DFT results

Within r2SCAN+rVV10 with HSE06 band edges, P63/mmc Mo2GaC(0001) on Pbcn BiVO4(001) (remark: this method failed a lab check: a barrier's change between two metals on one substrate) is found to have a Schottky barrier height for electrons of 0.377 eV and a Schottky barrier height for holes of 3.17 eV.
P-6m2 ZrTe(10-10) on Pbcn Rh2S3(100) was studied in r2SCAN+rVV10 with HSE06 band edges (remark: this method failed a lab check: a barrier's change between two metals on one substrate), where its Schottky barrier height for electrons equals 0.62 eV and its Schottky barrier height for holes equals 0.53 eV.
Within r2SCAN with HSE06 band edges, a VIr₃/diamond(110) Schottky contact (remark: this method failed its lab check) is found to have a Schottky barrier height for electrons of 4.30 eV and a Schottky barrier height for holes of 0.99 eV.
Within r2SCAN+rVV10 with HSE06 band edges, α-Ta(110)/zircon-type HfSiO₄(110) (remark: this method failed a lab check: a barrier's change between two metals on one substrate) is found to have a Schottky barrier height for electrons of 1.99 eV and a Schottky barrier height for holes of 5.30 eV.
V3Rh on H-terminated diamond(001) was studied in r2SCAN with HSE06 band edges (remark: this method failed its lab check), where its Schottky barrier height for electrons equals 4.15 eV and its Schottky barrier height for holes equals 1.15 eV.
hexagonal ScB₂(10-11)/cubic SiGe(110) was studied in r2SCAN+rVV10 with HSE06 band edges (remark: this method failed a lab check: a barrier's change between two metals on one substrate), where its Schottky barrier height for electrons equals 0.72 eV and its Schottky barrier height for holes equals 0.29 eV.
trigonal ZrTe₂(0001)/tetragonal HfO₂(101) was studied in r2SCAN+rVV10 with HSE06 band edges (remark: this method failed a lab check: a barrier's change between two metals on one substrate), where its Schottky barrier height for electrons equals 3.16 eV and its Schottky barrier height for holes equals 3.14 eV.
Within r2SCAN+rVV10 with HSE06 band edges, marcasite-type NiSb₂(101)/cubic RbF(100) (remark: this method failed a lab check: a barrier's change between two metals on one substrate) is found to have a Schottky barrier height for electrons of 4.75 eV and a Schottky barrier height for holes of 2.99 eV.
a Pd₅B₂/SiGe(001) Schottky contact was studied in r2SCAN with HSE06 band edges (remark: this method failed its lab check), where its Schottky barrier height for electrons equals 0.75 eV and its Schottky barrier height for holes equals 0.28 eV.
a Nb₆C₅/4H-SiC(0001) Schottky contact was studied in r2SCAN with HSE06 band edges (remark: this method failed its lab check), where its Schottky barrier height for electrons equals 0.48 eV and its Schottky barrier height for holes equals 2.65 eV.
PtSi(110) contact on Si₀.₅Ge₀.₅(111) with Se at the Ge or Si site of the interface (sheet concentration of 1.25×10¹⁴ atoms/cm²) was studied in r2SCAN meta-GGA (remark: the Fermi level reaches a band edge; an idealized interface; this method failed its lab check), where its electron Schottky barrier height equals 0.58 eV and its ΦBp equals 0.01 eV.
Within r2SCAN with HSE06 band edges, a LaRu₂/GaAs(001) Schottky contact (remark: this method failed its lab check) is found to have a Schottky barrier height for electrons of 0.50 eV and a Schottky barrier height for holes of 0.73 eV.
bcc Mo(110)/orthorhombic SrGd₂O₄(100) was studied in r2SCAN+rVV10 with HSE06 band edges (remark: this method failed a lab check: a barrier's change between two metals on one substrate; 4f levels left out), where its Schottky barrier height for electrons equals 2.32 eV and its Schottky barrier height for holes equals 2.76 eV.
Within r2SCAN+rVV10 with HSE06 band edges, the single-layer GeSe/Au(100) interface (remark: this method failed a lab check: a barrier's change between two contacts, against spectra) is found to have a Schottky barrier height for electrons of 0.957 eV and a Schottky barrier height for holes of 0.913 eV.
Within r2SCAN with HSE06 band edges, a LaSi₂/CdZnTe₂(001) Schottky contact (remark: this method failed a lab check: a barrier's change between two contacts on one III–V crystal; this method failed a lab check: a barrier's change between two nitrides or other such compounds on Si or Ge) is found to have a Schottky barrier height for electrons of 0.36 eV and a Schottky barrier height for holes of 1.11 eV.
P42/mnm IrO2(100) on Fm-3m CaO(100) was studied in r2SCAN+rVV10 with HSE06 band edges (remark: this method failed a lab check: a barrier's change between two metals on one substrate), where its Schottky barrier height for electrons equals 4.43 eV and its Schottky barrier height for holes equals 0.883 eV.
fcc Ni(110)/cubic CsCl(110), fit 2 was studied in r2SCAN+rVV10 with HSE06 band edges (remark: this method failed a lab check: a barrier's change between two metals on one substrate), where its Schottky barrier height for electrons equals 2.23 eV and its Schottky barrier height for holes equals 4.36 eV.
Within r2SCAN+rVV10 with HSE06 band edges, Zn(0001) on YF3(111) (β-YF3 structure) is found to have a Schottky barrier height for electrons of 3.99 eV.
4H-SiC with an a-B₀.₆Hf₀.₄O₁.₀₃N₀.₄₄ overlayer was studied in r2SCAN with hybrid band edges (remark: a learned potential made the glass; this method failed a lab check: barrier for electrons), where its conduction band offset (barrier for electrons) equals 1.254 eV.
Within r2SCAN+rVV10 with HSE06 band edges, the single-layer WS₂/W(111) interface (remark: the sheet didn't stay whole; this method failed a lab check: a barrier's change between two contacts, against spectra) is found to have a Schottky barrier height for electrons of 0.737 eV and a Schottky barrier height for holes of 1.33 eV.
Within r2SCAN with HSE06 band edges, a Pt₃In/AlGaAs₂(110) Schottky contact (remark: this method failed its lab check) is found to have a Schottky barrier height for electrons of 0.87 eV and a Schottky barrier height for holes of 0.87 eV.
Within r2SCAN+rVV10 with HSE06 band edges, L12 VIr₃(110)/tetragonal CuInS₂(110) (remark: this method failed a lab check: a barrier's change between two metals on one substrate) is found to have a Schottky barrier height for electrons of 0.15 eV and a Schottky barrier height for holes of 1.04 eV.
Li-terminated γ-LiAlO2-structured LiAlO₂(101) covered by Al(111) was studied in r2SCAN+rVV10 with HSE06 band edges, where its Schottky barrier height for electrons equals 2.52 eV.
Within r2SCAN+rVV10 with HSE06 band edges, the single-layer Sb₂Te₃/AuAl₂(111) interface (remark: this method failed a lab check: a barrier's change between two contacts, against spectra) is found to have a Schottky barrier height for electrons of -0.396 eV and a Schottky barrier height for holes of 1.13 eV.
Within r2SCAN+rVV10 with HSE06 band edges, CsCl-type LiTl(111)/hexagonal Li₃P(0001) (remark: this method failed a lab check: a barrier's change between two metals on one substrate) is found to have a Schottky barrier height for electrons of 0.20 eV and a Schottky barrier height for holes of 1.08 eV.
cubic TaN(100)/rhombohedral NaHoS₂(10-11) was studied in r2SCAN+rVV10 with HSE06 band edges (remark: this method failed a lab check: a barrier's change between two metals on one substrate; 4f levels left out), where its Schottky barrier height for electrons equals 0.617 eV and its Schottky barrier height for holes equals 2.49 eV.
Within r2SCAN with HSE06 band edges, an Au/O-terminated diamond(001) Schottky contact (remark: this method failed its lab check) is found to have a Schottky barrier height for electrons of 2.44 eV and a Schottky barrier height for holes of 2.86 eV.
C2/m TiO(001) on Pcca BiGaO3(001) was studied in r2SCAN+rVV10 with HSE06 band edges (remark: this method failed a lab check: a barrier's change between two metals on one substrate), where its Schottky barrier height for electrons equals -0.0742 eV and its Schottky barrier height for holes equals 3.02 eV.
B-type pentoxide-structured Ta₂O₅(111) covered by In(101) was studied in r2SCAN+rVV10 with HSE06 band edges, where its Schottky barrier height for electrons equals 0.74 eV.
Within r2SCAN with HSE06 band edges, PdTe on SiGe(001) (remark: this method failed its lab check) is found to have a Schottky barrier height for electrons of 0.78 eV and a Schottky barrier height for holes of 0.25 eV.
Within r2SCAN+rVV10 with HSE06 band edges, fcc Au(111)/defect chalcopyrite ZnAl₂Se₄(001) (remark: this method failed a lab check: a barrier's change between two metals on one substrate) is found to have a Schottky barrier height for electrons of 1.92 eV and a Schottky barrier height for holes of 1.31 eV.
the single-layer WSSe (Se side down)/Mo(110) interface was studied in r2SCAN+rVV10 with HSE06 band edges (remark: this method failed a lab check: a barrier's change between two contacts, against spectra), where its Schottky barrier height for electrons equals 0.891 eV and its Schottky barrier height for holes equals 1.04 eV.